Computed values

rhombohedral HfSc₈B₁₂N₂F (space group R3m, #160) | r2SCAN, for its lowest face | surface energy 0.18 J m-2 | work function Φ 3.78 eV
YBiGeO5 (space group Pbca) | r2SCAN, for its lowest face | surface energy 0.97 J m-2 | E_vac − E_VBM for this surface 5.76 eV